Simulation summary

Compound	Case	Functional	Remark	Result
amorphous Al2O3	interstitial K	hybrid DFT (HSE06)	this method failed its lab check; a learned potential made the glass; the carrier often lies away from the defect	site-to-site standard deviation of the ε(+1/0) transition level relative to the valence band maximum 0.18 eV
hexagonal MnAs (101̄0) deposited on cubic C (100)	-	r2SCAN+rVV10	-	shortest nearest-neighbor distance across the interface 1.89 angstrom